DFT results

* sodium lutetium rhodium antimonide NaLuRhSb [P-42m]: PET-MAD-S 1.6 (machine-learned potential) volume of the unit cell (Z = 4) 327.7 Å³, volume per atom 20.48 Å³
* indium niobium sulfide InNbS4 [P-6m2]: PBE+D3(BJ) unit cell volume (Z = 1) 120.3 Å³
* intermetallic LiNbRhGa [F-43m]: MS0 unit cell volume (16 atoms) 224.7 Å³
* mercury bismuth iodide Hg3BiI3 [Pm]: DFT-r2SCAN unit cell volume 285.6 Å³, number of formula units Z 1
* potassium sodium tin chloride KNaSn2Cl6 [R3]: r2SCAN+rVV10 unit cell volume (hexagonal axes) 897.6 Å³, number of atoms in the cell 30
* Be2PN3 [Cmc21]: AM05 unit cell volume 187.3 Å³, number of atoms in the cell 24
* cesium copper oxide Cs2CuO2 [Ibam]: DFT-r2SCAN volume of the unit cell 460.4 Å³, number of atoms in the cell 20
* intermetallic LiRh2Ga [Fm-3m]: DFT-r2SCAN cell volume V (Z = 4) 204.5 Å³, volume per atom 12.78 Å³